Calculated properties

Compound & Symmetry & Functional & Result \\
\hline
AgCO$_{2}$ (silver oxalate) & P2$_{1}$/c & r2SCAN+rVV10 & unit-cell volume (16 atoms) 186.1 Å³ \\
Li$_{2}$Sr$_{3}$GeSe$_{2}$ & P-3m1 & r2SCAN & unit-cell volume 211.5 Å³; number of formula units Z 1 \\
CeIBr & P6$_{3}$/mmc & r2SCAN+rVV10 & unit-cell volume 433.0 Å³; number of atoms in the cell 12; volume per atom 36.08 Å³ \\
Cu2Mn2OSe2 & I4/mmm & r2SCAN & unit-cell volume 222.3 Å³; number of formula units Z 2 \\
ScMnPt$_{2}$ & Fm-3m & r2SCAN & unit-cell volume 262.4 Å³; number of formula units Z 4; volume per atom 16.40 Å³ \\
NaTlS$_{2}$ & P-6m2 & r2SCAN & unit-cell volume 105.6 Å³; number of atoms in the cell 4 \\
BaHfS$_{3}$ (barium hafnium sulfide) & P3m1 & r2SCAN & unit-cell volume (Z = 1) 126.7 Å³; volume per atom 25.34 Å³ \\
HfSb$_{2}$ (hafnium diantimonide) & P4/nmm & PBEsol & unit-cell volume 141.1 Å³; number of atoms in the cell 6 \\
NbWO$_{5}$ & I4mm & r2SCAN & unit-cell volume 257.3 Å³; number of formula units Z 2 \\
SnAsSe$_{3}$ & R3m & r2SCAN+D3(BJ) & unit-cell volume (hexagonal axes, Z = 3) 364.9 Å³ \\
In3GaSb4 & I-42m & r2SCAN & unit-cell volume (16 atoms) 536.4 Å³ \\
GaAl5P3As3 & P3m1 & r2SCAN+SOC & unit-cell volume (12 atoms) 259.9 Å³ \\